Simulation summary

[r2SCAN] YCu₂/SiGe(110): areal energy density of the interface = -0.44 J m-2
[r2SCAN] Ni₃Si/Si(111): areal energy density of the interface = 0.600 J m-2
[r2SCAN] Zr₅Si₃/AlP(001): areal energy density of the interface = 0.57 J m-2
[r2SCAN] MgY on 3C-SiC(110): areal energy density of the interface = 1.23 J m-2
[r2SCAN] Hf₂Cu/SiGe(001): areal energy density of the interface = -0.29 J m-2
[r2SCAN] TaB2 on SiGe(001): areal energy density of the interface = 1.32 J m-2
[r2SCAN] ScGe/Si(001): areal energy density of the interface = -0.12 J m-2
[r2SCAN] Ag–W bimetal interface: excess energy per unit interface area = 2.114 J m-2, separation work per unit interface area = 2.344 J m-2
[r2SCAN] NbSi₂/c-BN(001): areal energy density of the interface = 3.88 J m-2
[r2SCAN] V₂Ga₅/GaAs(001): areal energy density of the interface = 1.04 J m-2
[r2SCAN] PtSi/Si(111), with segregated Sc: areal energy density of the interface = 0.24 J m-2
[r2SCAN] PtSi/Si(110), with segregated C: areal energy density of the interface = 0.87 J m-2